First-principles data

magnesium nickel oxide MgNi₂O₄ (Cmcm) by r2SCAN+U -> occupation n_3d per Ni atom 8.1, DOS-weighted average of E − E_F over occupied Ni 3d states -3.75 eV, occupation n_2p per O atom 5.1, DOS-weighted average of E − E_F over occupied O 2p states -3.57 eV
Sr2ZnSi (P21/m) by r²SCAN -> elastic constant C11 55.8 GPa, elastic constant C12 22.6 GPa, elastic constant C13 16.5 GPa, elastic constant C22 79.4 GPa, elastic constant C23 25.7 GPa, elastic constant C33 58.3 GPa
HfSi3 on amorphous ZrO2 by r2SCAN with HSE06 band edges (remark: a learned potential made the glass; doubtful) -> p-type Schottky barrier 3.98 eV
C₁₂H₁₆AgBF₄N₄O₂ (P4̄) by r2SCAN+rVV10 -> elastic constant C16 1.1 GPa
antifluorite K₂Te(111) on a trigonal CaCd₂As₂(0001) substrate by r2SCAN+rVV10 -> interfacial work of separation 0.420 J/m^2, shortest nearest-neighbor distance across the interface 2.79 angstrom, interface dipole -1.98 eV
Sn₃Sb₂As (I4/mmm) by PET-OMAD-S (machine-learned potential) -> elastic modulus C44 15.91 GPa, Poisson's ratio (Voigt–Reuss–Hill average) 0.306, v_L (polycrystal) 3.627 km s⁻¹, isotropic aggregate V_S 1.919 km s⁻¹, Θ_D (elastic) 214.0 K
calcium copper arsenate hydroxide (CaCu(AsO₄)(OH)) (P2₁2₁2₁) by r²SCAN -> hole effective mass along c 3.8 m_e, hole effective mass along the b axis 4.5 m_e, hole effective mass along the a axis 9.8 m_e
alpha-yttrium trialuminide by r²SCAN -> electron-phonon interaction constant λ_el-ph 0.27, relative contribution of the three lowest phonon branches to λ 23 %, superconducting transition temperature 0.00 K, T_c^aniso 0.00 K, electronic heat capacity coefficient renormalised by electron-phonon coupling 3.8 mJ/(K² mol of formula units), N_↑(E_F) + N_↓(E_F) 0.32 per eV per atom
mercury aluminum selenide Hg₃Al₂Se₆ (R3) by GGA-PBEsol -> enthalpy of formation -0.47 eV/atom
Li3AcAs2 (P-3m1) by HSE -> average volume per atom 20.3 Å³/atom
lithium thallium platinum oxide Li₃Tl₃PtO₈ (R3̄m) by HSE -> calculated band gap 2.01 eV
indium gallium arsenide In₄GaAs₅ (Imm2), -3% uniaxial deformation along [100] by r²SCAN -> min. optical phonon freq. at Γ (imag. as negative) 45.90 cm-1
a-Ti-Nb-La-O (cation ratio Ti:Nb:La = 53:37:10) by r2SCAN+rVV10 (remark: a learned potential made the glass) -> Cahill–Pohl κ_min at 300 K 0.99 W/m-K, high-temperature minimum thermal conductivity (Cahill model) 1.1 W/m-K, longitudinal acoustic velocity 5.37 km s⁻¹, transverse sound velocity 2.85 km s⁻¹
RaBrCl (Pnma) by r2SCAN+rVV10 -> principal component of the electric field gradient at the chlorine site 1.55 ×10²¹ V/m², EFG asymmetry parameter η at the Cl site 0.09, magnitude of e²qQ/h at the Cl site 3.07 MHz, highest-frequency Cl NQR line 1.54 MHz
TbPd₂Ga intermetallic (Pnma) by r²SCAN -> shear modulus of elasticity 35.7 GPa, elastic modulus 97.3 GPa, Poisson's ratio σ 0.36, density 10.1 g/cm^3, inverse volume compressibility 118 GPa, universal anisotropy index (5G_V/G_R + K_V/K_R − 6) 0.53
Ta₂W₃Mo₄ intermetallic (P3̄m1) by r²SCAN -> enthalpy of formation -0.13 eV/atom
rhombohedral RbLaS₂(101̄4) on a monoclinic B₄C(010) substrate by r2SCAN+rVV10 -> shortest nearest-neighbor distance across the interface 1.88 angstrom, interface dipole -1.48 eV
Nb₃Mo intermetallic (Pm3̄m) by r²SCAN -> density 8.66 g/cm^3, E_hull (compound itself excluded from the hull) 472 meV/atom, E_coh 5.83 eV/atom, N(E_F) 1.51 per eV per atom
interface between Tl(0001) and spinel-type MgGa₂O₄(001) by r2SCAN+rVV10 with HSE06 band edges -> n-type Schottky barrier 1.06 eV
Ba₅Sb₂O₂ (P4/mmm) by r2SCAN+rVV10 -> shear modulus of elasticity 17.3 GPa, elastic modulus 45.6 GPa, Poisson's ratio σ 0.32, density 5.36 g/cm^3, inverse volume compressibility 42.1 GPa, universal anisotropy index (5G_V/G_R + K_V/K_R − 6) 1.8
yttrium copper telluride Y₅CuTe₄ (I4/m) by r2SCAN+rVV10 -> product of resistivity and electron mean free path along the least favourable axis 60.3 ×10⁻¹⁶ Ω m²
Ca2CuSi (P21/m) by r²SCAN -> J_s 0.038 T, spin polarisation at the Fermi level 5 %
titanium nickel phosphide Ti₄Ni₂P₃ (Amm2) by r²SCAN -> principal component of the electric field gradient at the nickel site 1.26 ×10²¹ V/m², EFG asymmetry parameter η at the Ni site 0.61, magnitude of e²qQ/h at the Ni site 4.92 MHz, highest-frequency Ni NQR line 2.61 MHz
La₃Hg₂ intermetallic (I4/mmm) by r²SCAN -> density 8.853 g/cm^3, average nearest-neighbor distance 3.319 angstrom, lattice parameter along the a axis 3.921 angstrom, c lattice constant 19.95 angstrom, average Hg-site bond length (8 nearest neighbors) 3.363 angstrom